First-principles data

## fcc silver
DFT (PBE) results
unit cell volume: 71.44 Å³
number of atoms in the cell: 4

## zinc-blende ZnS (space group F-43m)
DFT (PBE) results
unit cell volume (Z = 4): 161.0 Å³

## Cu3Cd (space group Pm-3m)
r2SCAN meta-GGA results
volume of the unit cell: 54.21 Å³
number of atoms in the cell: 4

## Fr2ZnTe2 (space group #72)
r²SCAN+SOC results
conventional cell volume: 900.3 Å³
number of atoms in the cell: 20

## CuMnGaO4 (space group #15)
r2SCAN meta-GGA results
unit cell volume: 297.1 Å³
number of atoms in the cell: 28

## O2ClF (space group #9)
PBEsol+D3 results
volume of the conventional unit cell: 228.3 Å³
number of formula units Z: 4

## Sr2ScVO6 (space group #12)
DFT (PBEsol) results
volume of the unit cell: 240.2 Å³
number of atoms in the cell: 20
volume per atom: 12.01 Å³

## Be4GaAsTe4 (space group #31)
r²SCAN+rVV10 results
volume of the unit cell: 448.0 Å³
number of formula units Z: 2

## WMoN2 (space group #194)
r2SCAN meta-GGA results
unit-cell volume: 81.00 Å³
number of formula units Z: 2

## wurtzite zinc oxide (space group #186)
MACE-MPA-0 (machine-learned potential) results
unit cell volume: 49.66 Å³
number of formula units Z: 2
volume per atom: 12.42 Å³

## Sr2ZrSe4 (space group #61)
r2SCAN meta-GGA results
conventional cell volume: 838.3 Å³
number of atoms in the cell: 28

## Li2PdH3 (space group #51)
r2SCAN meta-GGA results
volume of the conventional unit cell (24 atoms): 194.4 Å³

## Ca2PbSnO6 (space group #123)
DFT (PBE) results
cell volume V (10 atoms): 147.0 Å³

## Mo2CuAl (space group #139)
MS-B86bl results
volume of the unit cell: 115.3 Å³
number of formula units Z: 2

## WSb2 (space group #58)
DFT (PBEsol) results
volume of the conventional unit cell (6 atoms): 135.2 Å³

## GaAl2B2N5 (space group R3m)
r2SCAN meta-GGA results
unit-cell volume (hexagonal axes, Z = 3): 264.1 Å³
volume per atom: 8.804 Å³

## Pd3In (space group #221)
PET-OMAD-S (machine-learned potential) results
unit-cell volume (Z = 1): 62.55 Å³

## AgZn2InSe4 (space group #160)
r²SCAN+rVV10 results
unit cell volume (hexagonal axes, Z = 3): 539.5 Å³
volume per atom: 22.48 Å³

## GeSi2 (space group #8)
DFT (PBEsol) results
unit-cell volume: 500.3 Å³
number of formula units Z: 8

## Mg4WSiO8 (space group P3m1)
r2SCAN meta-GGA results
conventional cell volume: 154.4 Å³
number of formula units Z: 1

## GaAl2B2As5 (space group R3m)
HSE06 hybrid DFT results
cell volume V (hexagonal axes): 571.1 Å³
number of formula units Z: 3
volume per atom: 19.04 Å³

## Sm-type lithium
PET-MAD-S 1.6 (machine-learned potential) results
unit cell volume (hexagonal axes): 189.6 Å³
number of atoms in the cell: 9

## GaTiN (space group #64)
r2SCAN meta-GGA results
unit cell volume (144 atoms): 1819 Å³

## VWNi2 (space group #2)
r2SCAN meta-GGA results
conventional cell volume (Z = 20): 990.4 Å³